Ga2Al2N3P (P3m1) | LAK | volume of the unit cell (8 atoms) 104.4 Å³
SnLiIn (F-43m) | OFR2 | volume of the unit cell 266.7 Å³ | number of atoms in the cell 12
Al8La3Ca (R3m) | r2SCAN | unit cell volume (hexagonal axes, 36 atoms) 796.0 Å³
TlAsSe2 (P21/c) | HSE06+D3 | unit cell volume (Z = 16) 1658 Å³
In2Ga3As4Sb (Cm) | HSE06 | volume of the unit cell 524.0 Å³ | number of formula units Z 2
NiHf6Ge2 (P-62m) | HSE06 | cell volume V (Z = 1) 171.8 Å³
SbSeCl (C2/m) | r2SCAN+rVV10 | unit cell volume 329.0 Å³ | number of atoms in the cell 12
YNi4As2 (P42/mnm) | PBEsol | unit cell volume (Z = 2) 190.4 Å³
MgSr3Sb2O9 (P-3m1) | r2SCAN | cell volume V 191.0 Å³ | number of atoms in the cell 15
PrAsTe (Pnma) | r2SCAN | unit-cell volume 336.0 Å³ | number of atoms in the cell 12
BiIn8 (I4/mmm) | r2SCAN | cell volume 491.9 Å³ | number of formula units Z 2
NiPt5Fe6 (Immm) | PBEsol | cell volume 312.2 Å³ | number of formula units Z 2